Simulation summary

1. trigonal Hf₃ZrS₈ in P3̄m1, trigonal: PBE+D3(BJ) volume of the unit cell 259.0 Å³, number of formula units Z 1
2. Y2TiSnO6 in R-3: r2SCAN+rVV10 unit cell volume (hexagonal axes, Z = 6) 870.6 Å³, volume per atom 14.51 Å³
3. trigonal Ga₅InN₆ in P3m1, trigonal: r²SCAN volume of the unit cell (Z = 1) 144.5 Å³
4. NaInSe2 in R-3m: vdW-DF3-opt2 cell volume V (hexagonal axes, 12 atoms) 288.8 Å³
5. trigonal Mg₂Hg₄S₅Se in P3m1, trigonal: PET-OMat-S (machine-learned potential) conventional cell volume (Z = 1) 315.5 Å³
6. Zr4NiPd in I422: EAM (force field) unit cell volume (Z = 2) 236.4 Å³, volume per atom 19.70 Å³
7. monoclinic Zr₂Nb₃C₂N₃ in Cm, monoclinic: GGA-PBEsol unit cell volume (20 atoms) 226.1 Å³, volume per atom 11.31 Å³
8. orthorhombic TaVGa in Imma, orthorhombic: HSE volume of the unit cell 181.0 Å³, number of atoms in the cell 12
9. C24H38N2O4 in P-1: r2SCAN+rVV10 cell volume V 560.3 Å³, number of atoms in the cell 68, volume per atom 8.240 Å³
10. monoclinic ZrMo₂S₈ in C2/m, monoclinic: r2SCAN+D3(BJ) unit cell volume (Z = 2) 499.0 Å³
11. GeSi6C in P3m1: HSE cell volume V (Z = 1) 143.2 Å³
12. tetragonal SrZrCu₂ in P4/mmm, tetragonal: r²SCAN volume of the unit cell (4 atoms) 84.62 Å³
13. orthorhombic PtNi₅Si₃ in Amm2, orthorhombic: GGA-PBE cell volume (Z = 2) 217.3 Å³
14. Cs2NiO2 in I4/mmm: r2SCAN+rVV10 unit cell volume (10 atoms) 254.4 Å³, volume per atom 25.44 Å³
15. ScC3O6H3 in R3m: GGA-PBEsol cell volume V (hexagonal axes, 39 atoms) 330.8 Å³
16. hexagonal Mg₇Li in P6̄m2, hexagonal: PBE+D4 conventional cell volume (Z = 1) 176.4 Å³, volume per atom 22.05 Å³
17. hexagonal Ba₂CuSbTe in P6₃/mmc, hexagonal: r²SCAN conventional cell volume (Z = 2) 347.0 Å³
18. orthorhombic Ge₄SOTe₂ in Fmm2, orthorhombic: r²SCAN cell volume 874.2 Å³, number of formula units Z 4, volume per atom 27.32 Å³
19. CdCu7O8 in P3m1: r²SCAN unit cell volume 187.7 Å³, number of formula units Z 1
20. monoclinic Rb₃Cu₃Co₂S₆ in C2, monoclinic: r²SCAN conventional cell volume 600.6 Å³, number of formula units Z 2
21. monoclinic LiAl(TeO₃)₂ in P2₁/c, monoclinic: r²SCAN cell volume V (Z = 2) 232.8 Å³
22. orthorhombic Cr₂C in Pnnm, orthorhombic: r²SCAN unit cell volume 63.54 Å³, number of formula units Z 2, volume per atom 10.59 Å³
23. MgSiTa2O8 in P2: r²SCAN volume of the unit cell 121.5 Å³, number of atoms in the cell 12
24. cubic MgHfCuZn in F4̄3m, cubic: GGA-PBEsol unit cell volume (16 atoms) 256.9 Å³